compound & space group & system & theory & remark & electron band mass [m_0] & lab value \\
\hline
Sr$_{3}$Zn$_{3}$BiAs$_{2}$H$_{3}$ & #146 & - & LDA+U & doubtful & 0.25 & - \\
Ba2CdSe2F2 & P-4m2 & - & TASK & - & 0.40 & - \\
Sm$_{3}$NiGaS$_{7}$ & #173 & - & r²SCAN & - & 5.20 & - \\
Rb$_{2}$InBiCl$_{6}$ & #146 & - & GGA-PBEsol & - & 0.58 & - \\
CdMg3S3Se & R3m & - & GGA-PBEsol & - & 0.21 & - \\
K$_{2}$SrFeO$_{4}$ & #82 & - & r2SCAN+U & - & 27.00 & - \\
HfTiIr2Sb2 & Pm & - & r²SCAN & - & 0.80 & - \\
CsCrSn$_{2}$Br$_{8}$ & #2 & - & r2SCAN+U+rVV10 & - & 2.90 & - \\
ZnGa2Po4 & P-42m & - & r2SCAN+rVV10 & - & 0.05 & - \\
N-Nb$_{2}$O$_{5}$ & #12 & -1.5% (100) biaxial strain & r²SCAN & - & 0.70 & Nb2O5 (α): electron mass 4 m_e (oxygen-deficient, n-type, Seebeck effect) \\
KYCdCl$_{6}$ & #163 & - & r2SCAN+rVV10 & - & 1.10 & - \\
Cs$_{2}$AlF$_{5}$ & #31 & - & r²SCAN & - & 0.54 & - \\
NaBiS$_{2}$ & #6 & - & AK13 & doubtful & 0.19 & - \\
FrRb$_{2}$PtO$_{4}$ & #71 & - & r²SCAN & - & 17.00 & - \\
oxammite (C$_{2}$H$_{10}$N$_{2}$O$_{5}$) & - & under 4 GPa & LAK & - & 1.49 & - \\
FrPd2O3 & R-3m & - & r²SCAN & - & 7.50 & - \\
RbCaVBr6 & P312 & - & r2SCAN+U+rVV10 & - & 9.60 & - \\
Ca$_{5}$Ta$_{4}$O$_{15}$ & #165 & - & r²SCAN & - & 1.60 & - \\
CsBiVI$_{6}$ & #149 & - & r2SCAN+U+rVV10 & - & 2.30 & - \\
SrPb2O2Se & P21/m & - & r²SCAN & - & 0.55 & - \\
Gd(SeO$_{4}$)Cl & #12 & - & r²SCAN & - & 5.30 & - \\
CO$_{2}$-III & - & under 2 GPa & r2SCAN+D4 & - & 1.33 & - \\
AcScNpO$_{6}$ & #163 & - & r²SCAN & - & 30.00 & - \\
HfZrTi$_{2}$Ni$_{4}$Ge$_{4}$ & #6 & - & vdW-DF3-opt2 & doubtful & 0.78 & - \\